Calculated properties

1. NiAs-type PtSb: DFT-r2SCAN Δa/a (%) per 1% ΔV/V 0.37, percentage change in lattice constant c for a volume change of 1% 0.25